1. URb<sub>2</sub>O<sub>4</sub> (I4/mmm): DFT (r2SCAN) average surface energy of the equilibrium crystal shape 0.33 J m-2, largest {hkl} Wulff area fraction 65 %, ECS flatness 3.34, elongation of the equilibrium crystal shape 1, Wulff crystal sphericity 0.70, energy of formation of a 5 nm nanocrystal -2.776 eV per atom